Zr2MnB2 [P4/mbm] was studied in r²SCAN, where its unit cell volume equals 134.2 Å³ and its number of atoms in the cell equals 10.
monoclinic hafnium titanate (HfTiO₄) [#7] was studied in MACE-MPA-0 (machine-learned potential), where its unit cell volume equals 132.7 Å³, its number of atoms in the cell equals 12 and its volume per atom equals 11.06 Å³.
Within r²SCAN, tetragonal Li₄Lu₃YO₈ [#115] is found to have a unit cell volume of 192.5 Å³ and a number of atoms in the cell of 16.
NiAs-type magnesium selenide was studied in r2SCAN+rVV10, where its unit cell volume (4 atoms) equals 84.92 Å³.
Within vdW-DF3-opt2, orthorhombic titanium(III) oxychloride (TiOCl) [#59] is found to have a unit cell volume of 95.94 Å³ and a number of atoms in the cell of 6.
Ca2CdP2 [Cmc21] was studied in HSE06, where its unit cell volume equals 477.2 Å³ and its number of atoms in the cell equals 20.
α-cerium dicarbide was studied in r2SCAN+D4, where its unit cell volume (Z = 2) equals 91.92 Å³.
rhombohedral Hg₃ZnSe₂Te₂ [#160] was studied in r²SCAN, where its unit cell volume (hexagonal axes, 24 atoms) equals 737.9 Å³.
Within HSE06, tetragonal LaCo₂Ge₂ [#139] is found to have a unit cell volume (Z = 2) of 167.6 Å³.
Within r²SCAN, tetragonal V₃Mo₅ [#123] is found to have a unit cell volume (Z = 1) of 117.6 Å³ and a volume per atom of 14.71 Å³.
V3Cr [C2/m] was studied in HSE06, where its unit cell volume equals 100.4 Å³, its number of atoms in the cell equals 8 and its volume per atom equals 12.55 Å³.
MnSO4 [Pc] was studied in PBE, where its unit cell volume equals 215.3 Å³ and its number of atoms in the cell equals 12.